Computed values

Q: What does r2SCAN+SOC give for a Ge-for-Al substitution in In₂Ga₂AlN₅ (#8) (14.3% Ge doping)?
A: The calculated widest band gap in the vicinity of the Fermi level is 1.063 eV and the calculated HOMO-LUMO energy gap ΔEHL is 0.000 eV.